DFT results

Cl₆Cu₂K₂Rb in C2/m, #12 by r²SCAN+U+rVV10 → unit cell volume 634.3 Å³, number of formula units Z 2
GaGe₂Sr₅ in I4/mcm, #140 by r2SCAN → unit cell volume (Z = 4) 1090 Å³
AuNi7 in Fm-3m by PET-OMat-S (machine-learned potential) → unit cell volume 375.4 Å³, number of atoms in the cell 32
Nb₂Si₂Ta in P4/mbm, #127 by r2SCAN → unit cell volume 157.6 Å³, number of atoms in the cell 10
Si₂TiV in R3̄m, #166 by r2SCAN → unit cell volume (hexagonal axes) 184.8 Å³, number of formula units Z 3
K₃LuO₇Si₂ in P6₃/mmc, #194 by r2SCAN → unit cell volume 396.5 Å³, number of formula units Z 2, volume per atom 15.25 Å³
Hf₂NPb in P6₃/mmc, #194 by SevenNet-0 (machine-learned potential) → unit cell volume (8 atoms) 140.0 Å³
AlC₃Nb₄ MAX phase by revTPSS → unit cell volume (16 atoms) 205.6 Å³
GeNiPd₃Pt₂Si₂ in Pm, #6 by r2SCAN → unit cell volume (9 atoms) 126.7 Å³, volume per atom 14.08 Å³
AsBeNi₄ in Pmc2₁, #26 by r2SCAN → unit cell volume (Z = 2) 126.6 Å³, volume per atom 10.55 Å³
Mo₃NbTaW in Cmm2, #35 by vdW-DF3-opt2 → unit cell volume 195.5 Å³, number of formula units Z 2, volume per atom 16.29 Å³
Bi₃SbSe₄Te₂ in Cm, #8 by PET-OMAD-S+D3(BJ) (machine-learned potential) → unit cell volume (Z = 2) 552.2 Å³, volume per atom 27.61 Å³
MnNiSn in F4̄3m, #216 by r2SCAN → unit cell volume 205.1 Å³, number of formula units Z 4
zinc selenide (ZnSe) by HSE06+D3 → unit cell volume 177.7 Å³, number of formula units Z 4
Au₄V in C2/m, #12 by r2SCAN → unit cell volume 170.1 Å³, number of atoms in the cell 10
PtV in P4/nmm, #129 by HSE06 → unit cell volume (Z = 2) 57.07 Å³
Cd₃Mn₂Te₅ in I4̄m2, #119 by r²SCAN+rVV10 → unit cell volume 660.8 Å³, number of formula units Z 2
CNb₂Si in P6₃/mmc, #194 by r2SCAN → unit cell volume 111.4 Å³, number of atoms in the cell 8, volume per atom 13.92 Å³
AcK₃Pu₂S₆ in C2/m, #12 by r²SCAN+rVV10 → unit cell volume 674.9 Å³, number of formula units Z 2
BCaRu in P4/nmm, #129 by PBEsol → unit cell volume (6 atoms) 125.0 Å³
Ba2SnP2 in P21/c by PBEsol → unit cell volume 613.6 Å³, number of formula units Z 4
Ti2W2SSe7 in P3m1 by rev-vdW-DF2 → unit cell volume 250.1 Å³, number of formula units Z 1
MoTa₅ in P3̄m1, #164 by r²SCAN+SOC → unit cell volume 105.5 Å³, number of formula units Z 1
CrPuS₃ in Pnma, #62 by r2SCAN → unit cell volume 373.2 Å³, number of atoms in the cell 20